TaCu5 (space group P-62m)
functional: TPSS
remark: doubtful: it includes the strain energy of another functional's geometry
relative energy E_rel (reference: P4/mmm structure): 26.03 meV/atom